CoNiSi2 (space group Pmc21) was studied in DFT-r2SCAN, where its b-axis length equals 5.775 Å, its lattice constant c equals 5.181 Å, its theoretical density equals 6.188 g cm⁻³, its mean nearest-neighbor separation equals 2.259 Å, its shortest Si nearest-neighbour distance equals 2.245 Å and its d_max from Si to its first coordination shell equals 2.589 Å.